* NaNbSe2 in P6_3/mmc: DD-r²SCANH with spin-orbit coupling excess of the least direct gap over the band gap by DD-r2SCANH 0.49 eV
* TlOH in P2_1: DD-r²SCANH with spin-orbit coupling excess of the least direct gap over the band gap by DD-r2SCANH 1.07 eV
* BaAg2GeSe4 in I222: DD-r²SCANH with spin-orbit coupling excess of the least direct gap over the band gap by DD-r2SCANH 0.00 eV
* Cs2InCl4 in C2/m: DD-r²SCANH with spin-orbit coupling excess of the least direct gap over the band gap by DD-r2SCANH 0.45 eV
* RbBiO2 in C2/c: DD-r²SCANH with spin-orbit coupling excess of the least direct gap over the band gap by DD-r2SCANH 0.00 eV
* C11H9O10 in R3: DD-r²SCANH excess of the least direct gap over the band gap by DD-r2SCANH 0.00 eV
* Ra2GaTaO6 in Fm-3m: DD-r²SCANH with spin-orbit coupling excess of the least direct gap over the band gap by DD-r2SCANH 0.00 eV
* BaCa(CO3)2 in R-3: DD-r²SCANH with spin-orbit coupling excess of the least direct gap over the band gap by DD-r2SCANH 0.00 eV